Computed values

When Ge2Si (space group I41/amd) is calculated with DFT-PBEsol, the unit cell volume is 263.1 Å³ and the number of formula units Z is 4.

We ran DFT-PBEsol on cubic BaSrSn (space group No. 216) and found that its conventional cell volume is 535.3 Å³ and its number of atoms in the cell is 12.

When tetragonal Rb<sub>2</sub>TeCl<sub>6</sub> (space group No. 87) is calculated with DFT (LDA), the cell volume is 486.9 Å³, the number of atoms in the cell is 18 and the volume per atom is 27.05 Å³.

We ran DFT-PBEsol on rhombohedral NaNSiO (space group No. 160) and found that its unit cell volume (hexagonal axes) is 194.8 Å³, its number of formula units Z is 3 and its volume per atom is 16.23 Å³.